Simulation summary

Task: estimate the PBEsol+SOC result for CoNi2Ge in P4/mmm (remark: other calculations of this phase find no net moment).
Answer: magnetic moment 1.01 μB/formula unit